According to r2SCAN+U+rVV10, SnV2O5 (tin vanadium oxide) (space group C2/c, #15) has a net magnetic moment of 0.8 μB/formula unit. According to r²SCAN, Ge1 Mo1 Nb2 S6 (space group P6322, #182) has a net magnetic moment of 0.00 μB/formula unit. According to r²SCAN, the Hf-Ta-Ni-Al compound HfTa3Ni3Al5 (space group Cm, #8) (remark: the magnetic order is undecided) has a net magnetic moment of 1.97 μB/formula unit. At the r2SCAN+rVV10 level, monoclinic CoSb2 shows a net magnetic moment of 0.00 μB/formula unit. According to r²SCAN, Na3NiO3 (sodium nickel oxide) (space group Pc, #7) has a net magnetic moment of 0.00 μB/formula unit. At the r²SCAN level, the Li-Pt-Be compound LiPt2Be (space group Fm-3m, #225) shows a net magnetic moment of 0.00 μB/formula unit. According to PBEsol, Ni2PtPd (space group P4/mmm) has a net magnetic moment of 2.08 μB/formula unit. According to MS1, CdMn2O4 (cadmium manganese oxide) (space group Imma, #74) (remark: another spin order may be lower) has a net magnetic moment of 2.00 μB/formula unit. At the r2SCAN+rVV10 level, NbCuCo4 (space group F-43m) shows a net magnetic moment of 5.53 μB/formula unit. According to HSE06+D3, As1 Ba1 Cd1 F1 (space group P4/nmm, #129) has a net magnetic moment of 0.00 μB/formula unit. According to r2SCAN+rVV10, the Th-Pd-Sn compound ThPdSn (space group F-43m, #216) has a net magnetic moment of 0.00 μB/formula unit. According to r2SCAN+rVV10, wurtzite AlN (space group P63mc, #186) has a net magnetic moment of 0.00 μB/formula unit.